First-principles data

Crystal	Space group	Functional	Result
lithium azide (LiN3)	C2/m	HSE	high-frequency dielectric constant 2.69; frequency of the lowest Γ-point optical mode 102 cm-1; wavenumber of the highest vibrational mode at the Brillouin zone center with TO–LO splitting 2357 cm-1
MgCaLi2Cl6	C2/c, No. 15	r²SCAN	high-frequency dielectric constant 2.60; frequency of the lowest Γ-point optical mode 55 cm-1; wavenumber of the highest vibrational mode at the Brillouin zone center with TO–LO splitting 428 cm-1
Ti4La4CaO15	P-3c1, No. 165	r²SCAN	high-frequency dielectric constant 5.51; frequency of the lowest Γ-point optical mode 38 cm-1; wavenumber of the highest vibrational mode at the Brillouin zone center with TO–LO splitting 780 cm-1; mean infrared-active phonon frequency 98 cm-1
K3LuP2O8	P-3m1, No. 164	r²SCAN	high-frequency dielectric constant 2.63; frequency of the lowest Γ-point optical mode 15 cm-1; wavenumber of the highest vibrational mode at the Brillouin zone center with TO–LO splitting 1215 cm-1